First-principles data

* (110)-oriented MgLi$_2$F$_4$ surface (space group P4$_1$22): r2SCAN+rVV10 surface ionization energy 8.31 eV
* (11-23)-oriented Ag$_3$PmTe$_3$ surface (space group R-3): DFT-r2SCAN (remark: 4f levels left out) surface ionization energy 5.07 eV
* (110)-oriented MgAg$_2$GeS$_4$ surface (space group I-4), a half layer of AgMg termination above S, from the bulk band edges: DFT-r2SCAN surface ionization energy 6.47 eV
* (100)-oriented SnCa$_2$O$_4$ surface (space group Pbam), thickness t = 11.5 Å: optB88-vdW surface ionization energy 5.57 eV
* (110)-oriented CaScO$_4$B surface (space group Pnma), a half layer of O termination above O, from the bulk band edges: DFT-HSE06 surface ionization energy 6.30 eV
* (110)-oriented BiLa$_3$O$_7$ surface (space group Cmcm), a half layer of O termination above 2 O and La, from the bulk band edges: DFT-HSE06 surface ionization energy 6.25 eV
* (10-11)-oriented PtMgBa$_3$O$_6$ surface (space group R-3c), Ba termination above O, from the bulk band edges: DFT-r2SCAN surface ionization energy 3.76 eV
* (110)-oriented GaBeBO$_4$ surface (space group I2$_1$2$_1$2$_1$): DFT-r2SCAN surface ionization energy 6.39 eV